First-principles data

| Formula | Space group | System | Method | Remark | Result |
|---|---|---|---|---|---|
| BiSb3P4S4 | P1, triclinic | - | r2SCAN+D3(BJ) | - | VRH shear modulus G 12.95 GPa; Young's modulus (Voigt–Reuss–Hill average) 31.92 GPa; Poisson's ratio from the Hill-averaged bulk and shear moduli 0.233 |
| Ga5Al2NAs6 | R3m, rhombohedral | - | PET-OMAD-S+D3(BJ) (machine-learned potential) | - | VRH shear modulus G 33.32 GPa; Young's modulus (Voigt–Reuss–Hill average) 87.37 GPa; second-order elastic constant C11 121.1 GPa; second-order elastic constant C12 61.25 GPa; second-order elastic constant C13 42.66 GPa; second-order elastic constant C33 159.1 GPa |
| Cu4SnBi | F-43m, cubic | - | PET-MAD-S 1.6 (machine-learned potential) | - | VRH shear modulus G 16.26 GPa; Young's modulus (Voigt–Reuss–Hill average) 46.05 GPa; second-order elastic constant C11 102.3 GPa; second-order elastic constant C12 86.54 GPa; second-order elastic constant C44 26.28 GPa; Poisson's ratio from the Hill-averaged bulk and shear moduli 0.416 |
| Ag2CdBr2I2 | P1 | - | PET-OMat-S (machine-learned potential) | - | VRH shear modulus G 4.71 GPa; Young's modulus (Voigt–Reuss–Hill average) 12.31 GPa; Poisson's ratio from the Hill-averaged bulk and shear moduli 0.307; longitudinal wave velocity of the polycrystalline aggregate 1.889 km/s; aggregate shear-wave velocity V_S 0.996 km/s; Debye temperature from elastic wave velocities 99.42 K |
| Sc2GeSe4 | Fd-3m, cubic | - | PET-MAD-S 1.6 (machine-learned potential) | - | VRH shear modulus G 12.47 GPa; Young's modulus (Voigt–Reuss–Hill average) 34.68 GPa; second-order elastic constant C11 73.99 GPa; second-order elastic constant C12 42.25 GPa; second-order elastic constant C44 10.61 GPa; Poisson's ratio from the Hill-averaged bulk and shear moduli 0.391 |
| Ag2NiPbO4 | P2/m, monoclinic | - | CHGNet 0.3.0 (machine-learned potential) | not the ground state | VRH shear modulus G 23.63 GPa; Young's modulus (Voigt–Reuss–Hill average) 65.14 GPa; Poisson's ratio from the Hill-averaged bulk and shear moduli 0.379; longitudinal wave velocity of the polycrystalline aggregate 3.962 km/s; aggregate shear-wave velocity V_S 1.751 km/s; Debye temperature from elastic wave velocities 240.2 K |
| SrLi2Y3S6 | C2/m, monoclinic | - | PET-OMat-S (machine-learned potential) | - | VRH shear modulus G 32.83 GPa; Young's modulus (Voigt–Reuss–Hill average) 82.18 GPa; Poisson's ratio from the Hill-averaged bulk and shear moduli 0.252; longitudinal wave velocity of the polycrystalline aggregate 5.297 km/s; aggregate shear-wave velocity V_S 3.052 km/s; Debye temperature from elastic wave velocities 360.0 K |
| ordered LiHgTe0.5Se0.5 | C2/m, monoclinic | - | PET-MAD-S 1.6 (machine-learned potential) | - | VRH shear modulus G 9.53 GPa; Young's modulus (Voigt–Reuss–Hill average) 24.65 GPa; Poisson's ratio from the Hill-averaged bulk and shear moduli 0.294; longitudinal wave velocity of the polycrystalline aggregate 2.251 km/s; aggregate shear-wave velocity V_S 1.217 km/s; Debye temperature from elastic wave velocities 135.2 K |
| MgCdAgInS4 | Cm, monoclinic | - | PET-MAD-S 1.6 (machine-learned potential) | - | VRH shear modulus G 15.01 GPa; Young's modulus (Voigt–Reuss–Hill average) 41.22 GPa; largest normal-mode wavenumber at the simulation cell's Brillouin-zone center 381.6 cm⁻¹; formation energy referenced to the Cm phases of Mg2AgInS4 and Cd2AgInS4 -0.109 meV/atom; Poisson's ratio from the Hill-averaged bulk and shear moduli 0.373; longitudinal wave velocity of the polycrystalline aggregate 4.217 km/s |
| Pt3Rh3Mg4In2 | P4/mmm, tetragonal | 1/1 SL | PET-OMat-S (machine-learned potential) | - | VRH shear modulus G 52.35 GPa; Young's modulus (Voigt–Reuss–Hill average) 137.7 GPa; second-order elastic constant C11 203.4 GPa; second-order elastic constant C12 62.93 GPa; second-order elastic constant C13 109.8 GPa; second-order elastic constant C33 148.4 GPa |
| CaGa2Te4 | P-42m, tetragonal | - | PET-OMat-S (machine-learned potential) | - | VRH shear modulus G 3.64 GPa; Young's modulus (Voigt–Reuss–Hill average) 10.40 GPa; second-order elastic constant C11 33.39 GPa; second-order elastic constant C12 28.47 GPa; second-order elastic constant C13 16.31 GPa; second-order elastic constant C33 29.60 GPa |
| SnHfSi2O7 | C2, monoclinic | - | PBEsol | - | VRH shear modulus G 62.44 GPa; Young's modulus (Voigt–Reuss–Hill average) 160.1 GPa; Poisson's ratio from the Hill-averaged bulk and shear moduli 0.282; longitudinal wave velocity of the polycrystalline aggregate 6.092 km/s; aggregate shear-wave velocity V_S 3.356 km/s |